## Ba3BiIn (C2/m, monoclinic)
r²SCAN+rVV10 results
shortest In–In bond length: 2.96 Å
shortest Ba–Bi bond length: 3.56 Å

## FeLaSc2 (P4/mmm, tetragonal)
r2SCAN results
shortest Sc–Fe bond length: 2.77 Å
shortest La–La bond length: 3.28 Å

## MoN3Y (P21/m, monoclinic)
r2SCAN results
shortest Mo–N bond length: 1.77 Å
shortest Y–N bond length: 2.30 Å

## RhTiV2 (F-43m, cubic)
r2SCAN results
shortest Ti–Rh bond length: 2.64 Å
shortest Ti–V bond length: 2.64 Å
shortest V–V bond length: 2.64 Å

## Ni4TaTi (P4/mmm, tetragonal)
r2SCAN results
shortest Ti–Ni bond length: 2.54 Å
shortest Ta–Ni bond length: 2.55 Å

## GeNi8Si7 (P-1, triclinic)
r2SCAN results
shortest Ni–Si bond length: 2.25 Å
shortest Ni–Ge bond length: 2.32 Å

## MgZr2 (I4/mmm)
r2SCAN results
shortest Mg–Mg bond length: 3.08 Å
shortest Zr–Zr bond length: 3.08 Å

## Cu4Zn4Zr (I4/mmm, tetragonal)
r2SCAN results
shortest Cu–Cu bond length: 2.52 Å
shortest Zn–Zn bond length: 2.66 Å
shortest Zr–Cu bond length: 2.73 Å

## AuGaPt6 (P4/mmm, tetragonal)
r2SCAN results
shortest Pt–Ga bond length: 2.73 Å
shortest Pt–Pt bond length: 2.73 Å
shortest Pt–Au bond length: 2.79 Å

## C3H9AsN6O4 (P-1)
r²SCAN+rVV10 results
shortest H–N bond length: 1.01 Å
shortest H–O bond length: 1.01 Å
shortest C–N bond length: 1.32 Å
shortest As–O bond length: 1.66 Å

## MnS6Ti3 (P-31c, trigonal)
r2SCAN results
shortest Ti–S bond length: 2.43 Å
shortest Mn–S bond length: 2.51 Å

## La8NP3Te4 (R-3m, rhombohedral)
r²SCAN+rVV10 results
shortest La–N bond length: 2.78 Å
shortest La–P bond length: 2.94 Å
shortest La–Te bond length: 3.23 Å